Calculated properties

Formula; Theory; Activation barrier for fluorine vacancy migration in three dimensions [eV]
cubic AlF₃; r2SCAN (on a learned potential's structures, which DFT didn't relax again where its forces were small, with any size correction from that potential's own relaxations); 0.579